First-principles data

| compound | space group | case | method | remark | emission width at 300 K (hole capture at charge -1) [eV] |
|---|---|---|---|---|---|
| Ca₂Al₂Sn₂O₉ | Pbcn | point defect N(O), on the 4c site with fractional coordinates (0, 0.47, 0.25) | r2SCAN with HSE06 band edges | - | 0.64 |
| ThCl₄ (thorium tetrachloride) | I4₁/amd | point defect Nb(Th) | r2SCAN+rVV10 with HSE06 band edges | further charges may be stable | 0.46 |